According to r2SCAN+rVV10, Rb2SrBe2H8 (No. 166) has a mean Bader basin volume (Rb) of 24.5 Å³, a mean Bader basin volume (Sr) of 19.4 Å³, a mean Bader basin volume (Be) of 2.2 Å³ and a mean Bader basin volume (H) of 12.5 Å³. According to r2SCAN+rVV10, C4H5N3BrCl (No. 2) has a mean Bader basin volume (C) of 8.2 Å³, a mean Bader basin volume (H) of 3.8 Å³, a mean Bader basin volume (N) of 14.8 Å³, a mean Bader basin volume (Br) of 32.5 Å³ and a mean Bader basin volume (Cl) of 33.9 Å³. According to r2SCAN+rVV10, C7H7BF3KO (No. 29) has a mean Bader basin volume (K) of 19.5 Å³, a mean Bader basin volume (H) of 6.7 Å³, a mean Bader basin volume (B) of 1.3 Å³, a mean Bader basin volume (C) of 11.1 Å³, a mean Bader basin volume (O) of 14.6 Å³ and a mean Bader basin volume (F) of 15.4 Å³. According to r²SCAN, LaMn2AsN2 (P21/m) has a mean Bader basin volume (La) of 20.5 Å³, a mean Bader basin volume (Mn) of 10.2 Å³, a mean Bader basin volume (As) of 24.5 Å³ and a mean Bader basin volume (N) of 14.2 Å³. At the r2SCAN+U level, SrGaUO5 (No. 15) shows a mean Bader basin volume (Sr) of 17.9 Å³, a mean Bader basin volume (Ga) of 9.2 Å³, a mean Bader basin volume (U) of 15.3 Å³ and a mean Bader basin volume (O) of 16.1 Å³. At the r²SCAN level, Ca2TaWN5 (No. 36) shows a mean Bader basin volume (Ca) of 12.0 Å³, a mean Bader basin volume (Ta) of 10.7 Å³, a mean Bader basin volume (W) of 10.9 Å³ and a mean Bader basin volume (N) of 15.0 Å³. According to r²SCAN, AuSbO4 (Cc) has a mean Bader basin volume (Au) of 15.4 Å³, a mean Bader basin volume (Sb) of 9.5 Å³ and a mean Bader basin volume (O) of 12.0 Å³. At the r2SCAN+rVV10 level, ordered Hf0.5Zr0.5Bi2 (No. 10) shows a mean Bader basin volume (Hf) of 19.9 Å³, a mean Bader basin volume (Zr) of 18.8 Å³ and a mean Bader basin volume (Bi) of 33.2 Å³. At the r²SCAN level, Ti6AuAs2 (No. 189) shows a mean Bader basin volume (Ti) of 12.2 Å³, a mean Bader basin volume (Au) of 26.8 Å³ and a mean Bader basin volume (As) of 24.4 Å³. At the r2SCAN+rVV10 level, Fr2KScI6 (No. 225) shows a mean Bader basin volume (Fr) of 50.0 Å³, a mean Bader basin volume (K) of 19.9 Å³, a mean Bader basin volume (Sc) of 11.2 Å³ and a mean Bader basin volume (I) of 54.7 Å³. At the r²SCAN level, Sr2NiRuZn6 (No. 166) shows a mean Bader basin volume (Sr) of 20.4 Å³, a mean Bader basin volume (Ni) of 16.7 Å³, a mean Bader basin volume (Ru) of 25.1 Å³ and a mean Bader basin volume (Zn) of 19.9 Å³. At the r²SCAN level, Sr2Pd3SnGe4 (P-4m2) shows a mean Bader basin volume (Sr) of 18.5 Å³, a mean Bader basin volume (Pd) of 22.1 Å³, a mean Bader basin volume (Sn) of 23.4 Å³ and a mean Bader basin volume (Ge) of 20.4 Å³. At the r²SCAN level, ScGa2 (No. 65) shows a mean Bader basin volume (Sc) of 11.6 Å³ and a mean Bader basin volume (Ga) of 20.7 Å³. At the r²SCAN level, Sc2Cu5Al5 (No. 47) shows a mean Bader basin volume (Sc) of 12.2 Å³, a mean Bader basin volume (Cu) of 19.7 Å³ and a mean Bader basin volume (Al) of 11.8 Å³. At the r2SCAN+rVV10 level, PdSb3 (Im-3) shows a mean Bader basin volume (Pd) of 20.3 Å³ and a mean Bader basin volume (Sb) of 28.1 Å³. At the r²SCAN level, NiCu (No. 62) shows a mean Bader basin volume (Ni) of 11.0 Å³ and a mean Bader basin volume (Cu) of 10.8 Å³.